Calculated properties

| formula | space group | system | expt. | functional | result |
|---|---|---|---|---|---|
| strontium calcium molybdenum oxide (Sr2CaMoO6) | Pmmn, orthorhombic | n-type carriers | - | HSE06 + spin-orbit coupling | thermopower at 900 K for a doping level of 1e+18 cm⁻³ -768 μV/K; thermopower at 900 K for a doping level of 1e+19 cm⁻³ -570 μV/K; thermopower at 900 K for a doping level of 1e+20 cm⁻³ -373 μV/K; thermopower at 900 K for a doping level of 1e+21 cm⁻³ -185 μV/K |
| 14H-SiC | P3m1 | at 300 K | SiC (4H, P63mc): thermal conductivity = 4.9 W/(cm K) (298 K, high purity) | DFT-r2SCAN | phonon thermal conductivity (κ_ph) 340 W/(m K); phonon thermal conductivity of the isotopically pure crystal 380 W/(m K); lattice thermal conductivity at a grain size of 100 nm 83 W/(m K); phononic thermal diffusivity 160 mm²/s; isochoric volumetric heat capacity 2.14 MJ/(m³ K); anharmonic linewidth/frequency (heat-capacity-weighted, %) 0.14 |
| rock-salt strontium telluride | Fm-3m, cubic | - | - | r2SCANh | stiffness matrix element C33 82.5 GPa; stiffness matrix element C44 16.6 GPa; stiffness matrix element C66 16.6 GPa |
| lithium copper aluminum oxide (Li4CuAl3O8) | R-3m, rhombohedral | - | - | DFT-r2SCAN | V_zz at the Cu nucleus -0.192 ×10²¹ V/m²; η of the EFG at Cu 0.22; absolute value of the nuclear quadrupole coupling constant of copper 1.02 MHz; position of the highest-frequency peak in the copper NQR spectrum 0.514 MHz; V_zz at the Al nucleus 0.61 ×10²¹ V/m²; η of the EFG at Al 0.33 |